DFT results

Calculations on MgGd2O2Se2 (P4_2/nmc, #137) with DFT-r2SCAN yield an electron mass (in the ab plane) of 1.5 m_e and an electron mass (along c) of 1.3 m_e.